crystal & space group & method & powder SHG coefficient [pm/V] & max. d_SHG (all polarizations parallel) [pm/V] & Miller's delta [pm/V] \\
\hline
orthorhombic ordered W₀.₅Mo₀.₅S₂ & Amm2, No. 38 & r2SCAN & 9.33 & 15.2 & 0.009 \\
SiP2S6 & R3 & r2SCAN & 11.2 & 15.9 & 0.068 \\
MgCdZn2O4 & I-42m & r2SCAN & 11.2 & 15.3 & 0.343 \\
tetragonal Y₂GeMoO₈ & I4̄, No. 82 & r2SCAN & 2.80 & 3.83 & 0.074 \\
tetragonal ordered Mg₀.₂Cd₀.₈S & I4̄, No. 82 & r2SCAN & 8.90 & 12.2 & 0.135 \\
monoclinic C₅H₄MgN₂O₅ & P2₁, No. 4 & r2SCAN & 1.25 & 2.02 & 0.253 \\
TiSnO4 & Cm & r2SCAN & 3.64 & 6.60 & 0.052 \\
La2AgAlS5 & Cmc21 & r2SCAN & 5.50 & 9.89 & 0.026 \\